DFT results

crystal  space group  method  result
monoclinic Cr4Mn2Zn3C3  C2/c, no. 15  DFT (r2SCAN)  volume of the unit cell 562.6 Å³; number of atoms in the cell 48; volume per atom 11.72 Å³
hexagonal Pd5Mg  P-62m, no. 189  DFT-PBEsol  volume of the unit cell (Z = 1) 88.89 Å³
tetragonal HfPbSi2O8  I-4m2, no. 119  SG4  volume of the unit cell (24 atoms) 268.3 Å³
triclinic MgBeGe2P3Sb  P1, no. 1  r2SCAN-L  volume of the unit cell 172.1 Å³; number of atoms in the cell 8
trigonal AgCrS2  P-3m1, no. 164  CHGNet 0.3.0 (machine-learned potential)  volume of the unit cell 70.04 Å³; number of atoms in the cell 4
In7P5As2  R3m  DFT (r2SCAN)  volume of the unit cell (hexagonal axes) 1114 Å³; number of atoms in the cell 42
Ba4PdPt3Si4  R3  DFT-PBEsol  volume of the unit cell (hexagonal axes) 870.5 Å³; number of atoms in the cell 36; volume per atom 24.18 Å³
tetragonal HfTiPd6Zn4  I4/mmm, no. 139  DFT (r2SCAN)  volume of the unit cell 355.2 Å³; number of formula units Z 2
hexagonal PbS  P6_3/mmc, no. 194  DFT-PBEsol  volume of the unit cell 104.2 Å³; number of formula units Z 2; volume per atom 26.05 Å³
Na7CdBC57  P1  DFT (r2SCAN)  volume of the unit cell 741.2 Å³; number of atoms in the cell 66; volume per atom 11.23 Å³
hcp Hf  -  PET-OMat-S (machine-learned potential)  volume of the unit cell 44.82 Å³; number of atoms in the cell 2
cubic Na7Au  Fm-3m, no. 225  DFT-PBE  volume of the unit cell (Z = 4) 975.4 Å³
tetragonal LaCuOS  P4/nmm, no. 129  DFT-PBE  volume of the unit cell 136.6 Å³; number of atoms in the cell 8; volume per atom 17.08 Å³
triclinic Ca7AgPd8Te8O48  P-1, no. 2  r2SCANh  volume of the unit cell 915.8 Å³; number of formula units Z 1
rhombohedral Ta2Cr3Fe  R-3m, no. 166  PET-OMat-S (machine-learned potential)  volume of the unit cell (hexagonal axes, 18 atoms) 244.7 Å³; volume per atom 13.59 Å³
tetragonal RbYCdN2  P-4m2, no. 115  DFT-PBEsol  volume of the unit cell (5 atoms) 114.3 Å³
Rb2BaNp2S7  I4/mmm  r2SCAN+rVV10  volume of the unit cell (Z = 2) 711.6 Å³; volume per atom 29.65 Å³
rhombohedral Ca2Rh3As  R-3m, no. 166  DFT (r2SCAN)  volume of the unit cell (hexagonal axes) 315.0 Å³; number of formula units Z 3; volume per atom 17.50 Å³
hexagonal Xe  P6_3/mmc, no. 194  r2SCAN+D3(BJ)  volume of the unit cell 122.4 Å³; number of atoms in the cell 2
monoclinic CrMnB8  C2/m, no. 12  DFT-PBEsol  volume of the unit cell (20 atoms) 145.2 Å³
tetragonal Ni5SbTe2  I4/mmm, no. 139  DFT (LDA)  volume of the unit cell (16 atoms) 259.1 Å³
HfRe  P-6m2  DFT-PBE  volume of the unit cell 36.53 Å³; number of atoms in the cell 2; volume per atom 18.26 Å³
rhombohedral TiNbCuAl3  R3m, no. 160  DFT (r2SCAN)  volume of the unit cell (hexagonal axes) 270.8 Å³; number of formula units Z 3
tetragonal Cd2Sn2Se3Te  P4mm, no. 99  PET-OMAD-S (machine-learned potential)  volume of the unit cell 203.9 Å³; number of formula units Z 1